First-principles data

Task: estimate the r2SCAN+rVV10 result for BiS (Cm).
Answer: elastic constant (C44) 38.0 GPa, elastic constant (C55) 13.7 GPa, elastic constant (C66) 14.7 GPa, elastic constant (C15) -0.6 GPa, elastic constant (C25) 5.6 GPa and elastic constant (C35) 1.1 GPa